First-principles data

LaAlxLu1−xO3 (x = 0.5)/SrTiO3 heterojunction, (001) orientation, at the in-plane lattice constant of SrTiO3
functional: a dielectric-dependent hybrid + spin-orbit coupling
remark: this method failed a lab check: barrier for electrons
electron barrier from the first layer into the second: -3.077 eV

InxGa1−xP (x = 0.1875)/In0.375Ga0.625As0.5625P0.4375 heterojunction, (001) orientation, at the in-plane lattice constant of GaAs
functional: HSE06 + spin-orbit coupling
electron barrier from the first layer into the second: -0.265 eV
hole barrier from the first layer into the second: -0.262 eV
calculated first layer's gap: 1.85 eV
calculated second layer's gap: 1.32 eV

In0.6875Al0.0625Ga0.25As/In0.5Al0.25Ga0.25As0.3125P0.6875 heterojunction, (001) orientation, at the in-plane lattice constant of InP
functional: HSE06 + spin-orbit coupling
electron barrier from the first layer into the second: 0.574 eV
hole barrier from the first layer into the second: 0.398 eV
calculated first layer's gap: 0.578 eV
calculated second layer's gap: 1.55 eV

PbZrxHf1−xO3 (x = 0.75)/BiScO3 heterojunction, (001) orientation, at the in-plane lattice constant of PbZr0.75Hf0.25O3
functional: a dielectric-dependent hybrid + spin-orbit coupling
remark: this method failed a lab check: barrier for electrons
electron barrier from the first layer into the second: -0.253 eV

β-Al1.5In0.25Ga0.25O3/β-AlInxGa1−xO3 (x = 0.25) heterojunction, (001) orientation, at the in-plane lattice constant of β-Al1.5In0.25Ga0.25O3
functional: a dielectric-dependent hybrid + spin-orbit coupling
electron barrier from the first layer into the second: -0.359 eV
calculated first layer's gap: 6.341 eV
calculated second layer's gap: 5.827 eV

MgS0.125Se0.8125Te0.0625/InP on InP(110)
functional: HSE06 + spin-orbit coupling
remark: this method failed a lab check: barrier for electrons
electron barrier from the first layer into the second: -0.749 eV

GaSb/In0.625Ga0.375As0.8125Sb0.1875 heterojunction, (001) orientation, at the in-plane lattice constant of GaSb
functional: HSE06 + spin-orbit coupling
electron barrier from the first layer into the second: -0.797 eV
hole barrier from the first layer into the second: 0.331 eV
calculated first layer's gap: 0.589 eV
calculated second layer's gap: 0.123 eV

β-(AlxGa1−x)2O3 (x = 0.625)/β-AlGaO3 heterojunction, (−201) orientation, at the in-plane lattice constant of β-Al0.75Ga1.25O3
functional: a dielectric-dependent hybrid + spin-orbit coupling
electron barrier from the first layer into the second: -0.212 eV
calculated first layer's gap: 6.578 eV
calculated second layer's gap: 6.275 eV

In0.0625Al0.125Ga0.8125As/GaAs heterojunction, (110) orientation, at the in-plane lattice constant of GaAs
functional: HSE06 + spin-orbit coupling
electron barrier from the first layer into the second: -0.036 eV
hole barrier from the first layer into the second: -0.030 eV
calculated first layer's gap: 1.370 eV
calculated second layer's gap: 1.304 eV

β-Ga2O3/β-Al1.25Ga0.75O3 on β-Al1.25Ga0.75O3(010)
functional: a dielectric-dependent hybrid + spin-orbit coupling
electron barrier from the first layer into the second: 1.412 eV
calculated first layer's gap: 5.260 eV
calculated second layer's gap: 6.737 eV

InP/In0.5Ga0.5As0.5625P0.4375 heterojunction, (001) orientation, at the in-plane lattice constant of InP
functional: HSE06 + spin-orbit coupling
electron barrier from the first layer into the second: -0.068 eV
hole barrier from the first layer into the second: -0.334 eV
calculated first layer's gap: 1.384 eV
calculated second layer's gap: 0.983 eV

MgxZn1−xO (x = 0.0625)/MgxZn1−xO (x = 0.1875) heterojunction, (0001) orientation, at the in-plane lattice constant of GaN
functional: HSE06 + spin-orbit coupling
electron barrier from the first layer into the second: 0.157 eV
calculated first layer's gap: 2.592 eV
calculated second layer's gap: 2.844 eV

β-Ga2O3/β-(AlxGa1−x)2O3 (x = 0.125) heterojunction, (−201) orientation, at the in-plane lattice constant of β-Al0.75Ga1.25O3
functional: a dielectric-dependent hybrid + spin-orbit coupling
electron barrier from the first layer into the second: 0.176 eV
calculated first layer's gap: 5.210 eV
calculated second layer's gap: 5.419 eV

InxGa1−xP (x = 0.5)/In0.5625Al0.4375As0.5P0.5 heterojunction, (001) orientation, at the in-plane lattice constant of GaAs
functional: HSE06 + spin-orbit coupling
electron barrier from the first layer into the second: 0.0778 eV
hole barrier from the first layer into the second: -0.145 eV
calculated first layer's gap: 1.94 eV
calculated second layer's gap: 1.87 eV

BaxSr1−xTiO3 (x = 0.5)/BaxPb1−xTiO3 (x = 0.5) heterojunction, (001) orientation, at the in-plane lattice constant of Ba0.5Pb0.5TiO3
functional: a dielectric-dependent hybrid + spin-orbit coupling
remark: this method failed a lab check: barrier for electrons
electron barrier from the first layer into the second: -0.054 eV

AlxGa1−xAs (x = 0.5625)/AlxGa1−xAs (x = 0.9375) heterojunction, (001) orientation, at the in-plane lattice constant of GaAs0.9375Sb0.0625
functional: HSE06 + spin-orbit coupling
electron barrier from the first layer into the second: -0.183 eV
hole barrier from the first layer into the second: 0.226 eV
calculated first layer's gap: 1.924 eV
calculated second layer's gap: 1.967 eV

InAs/AlxGa1−xSb (x = 0.3125) heterojunction, (001) orientation, at the in-plane lattice constant of InAs
functional: HSE06 + spin-orbit coupling
electron barrier from the first layer into the second: 1.200 eV
hole barrier from the first layer into the second: -0.504 eV
calculated first layer's gap: 0.300 eV
calculated second layer's gap: 0.996 eV

InxGa1−xN (x = 0.375)/In0.0625Al0.8125Ga0.125N heterojunction, (0001) orientation, at the in-plane lattice constant of Mg0.125Zn0.875O
functional: HSE06 + spin-orbit coupling
electron barrier from the first layer into the second: 1.67 eV
calculated first layer's gap: 1.88 eV
calculated second layer's gap: 4.20 eV

In0.125Al0.125Ga0.75P/AlAs1−xPx (x = 0.6875) heterojunction, (001) orientation, at the in-plane lattice constant of GaAs
functional: HSE06 + spin-orbit coupling
electron barrier from the first layer into the second: -0.286 eV
hole barrier from the first layer into the second: 0.371 eV
calculated first layer's gap: 1.796 eV
calculated second layer's gap: 1.880 eV

In0.5625Al0.4375As0.625P0.375/In0.875Ga0.125As0.6875P0.3125 heterojunction, (001) orientation, at the in-plane lattice constant of InP
functional: HSE06 + spin-orbit coupling
electron barrier from the first layer into the second: -0.609 eV
hole barrier from the first layer into the second: -0.294 eV
calculated first layer's gap: 1.572 eV
calculated second layer's gap: 0.668 eV

InxGa1−xAs (x = 0.625)/AlxGa1−xAs (x = 0.3125) heterojunction, (001) orientation, at the in-plane lattice constant of In0.375Al0.625As
functional: HSE06 + spin-orbit coupling
electron barrier from the first layer into the second: 0.593 eV
hole barrier from the first layer into the second: 0.127 eV
calculated first layer's gap: 0.557 eV
calculated second layer's gap: 1.28 eV

GaAs/In0.0625Al0.9375P0.5625Sb0.4375 heterojunction, (110) orientation, at the in-plane lattice constant of GaAs
functional: HSE06 + spin-orbit coupling
electron barrier from the first layer into the second: -0.221 eV
hole barrier from the first layer into the second: -0.034 eV
calculated first layer's gap: 1.304 eV
calculated second layer's gap: 1.050 eV

LaScO3/KxNa1−xSbO3 (x = 0.5) heterojunction, (001) orientation, at the in-plane lattice constant of KTa0.5Nb0.5O3
functional: a dielectric-dependent hybrid + spin-orbit coupling
remark: this method failed a lab check: barrier for electrons
electron barrier from the first layer into the second: -4.735 eV

In0.1875Al0.5Ga0.3125As0.5625P0.4375/In0.1875Ga0.8125As on GaAs(001)
functional: HSE06 + spin-orbit coupling
electron barrier from the first layer into the second: -0.419 eV
hole barrier from the first layer into the second: -0.541 eV
calculated first layer's gap: 1.994 eV
calculated second layer's gap: 1.035 eV

InP/In0.5Al0.1875Ga0.3125As heterojunction, (001) orientation, at the in-plane lattice constant of InP
functional: HSE06 + spin-orbit coupling
electron barrier from the first layer into the second: -0.111 eV
hole barrier from the first layer into the second: -0.342 eV
calculated first layer's gap: 1.384 eV
calculated second layer's gap: 0.931 eV

GaN/AlN heterojunction, (0001) orientation, at the in-plane lattice constant of GaN
functional: HSE06 + spin-orbit coupling
electron barrier from the first layer into the second: 1.36 eV
calculated first layer's gap: 3.22 eV
calculated second layer's gap: 5.08 eV
lab value: the interface of GaN with AlN: conduction band offset 2.05 eV (in size, (0001) face)

AgNbxSb1−xO3 (x = 0.75)/KNbO3 heterojunction, (001) orientation, at the in-plane lattice constant of SrTiO3
functional: a dielectric-dependent hybrid + spin-orbit coupling
remark: this method failed a lab check: barrier for electrons
electron barrier from the first layer into the second: -0.137 eV

GaSb/GaAs0.1875Sb0.8125 on GaSb(001)
functional: HSE06 + spin-orbit coupling
electron barrier from the first layer into the second: -0.242 eV
hole barrier from the first layer into the second: 0.024 eV
calculated first layer's gap: 0.589 eV
calculated second layer's gap: 0.371 eV

β-Al0.5Ga1.5O3/β-Al0.5In0.25Ga1.25O3 on β-Al0.5Ga1.5O3(001)
functional: a dielectric-dependent hybrid + spin-orbit coupling
electron barrier from the first layer into the second: -0.239 eV
calculated first layer's gap: 5.547 eV
calculated second layer's gap: 5.241 eV

CdTe/MgTe on CdTe(001)
functional: HSE06 + spin-orbit coupling
electron barrier from the first layer into the second: 1.007 eV
hole barrier from the first layer into the second: 0.661 eV
calculated first layer's gap: 1.266 eV
calculated second layer's gap: 2.935 eV

Ge/Zn0.6875Mg0.3125S0.3125Se0.6875 heterojunction, (110) orientation, at the in-plane lattice constant of GaAs
functional: HSE06 + spin-orbit coupling
remark: this method failed a lab check: barrier for electrons
electron barrier from the first layer into the second: 0.119 eV

GaAs1−xSbx (x = 0.5625)/InxAl1−xAs (x = 0.4375) heterojunction, (001) orientation, at the in-plane lattice constant of GaP0.375Sb0.625
functional: HSE06 + spin-orbit coupling
electron barrier from the first layer into the second: 0.051 eV
hole barrier from the first layer into the second: 0.817 eV
calculated first layer's gap: 0.711 eV
calculated second layer's gap: 1.579 eV